{"formula": "O2 Sn1", "sg": "P2_1", "experiment": "O2 Sn1 (phase not stated): band gap = 3.6 eV (macroscopic bulk)", "xc": "MS0", "theoretical band gap [eV]": 2.52}
{"formula": "ordered Zn0.5Hg0.5S", "sg": "I-42d", "xc": "PBEsol", "theoretical band gap [eV]": 0.56}